Calculated properties

Mg2Pd2Pt4P (space group I4/mmm) by r²SCAN (remark: elastically unstable) -> C11 159 GPa, C12 234 GPa, C13 129 GPa, C33 224 GPa, C44 -20.2 GPa, C66 40.4 GPa
Pb(HF2)F3 (space group C2/c) by r2SCAN+rVV10 -> E_f -1.92 eV/atom
Bi14Mo5O36 (space group C2) by HSE -> calculated energy band gap 3.64 eV
(11-20) Zn4Se3S surface (space group R3m), outermost layer Zn4Se3S, subsurface Zn4Se3S, from the bulk band edges by HSE -> surface electron affinity 3.81 eV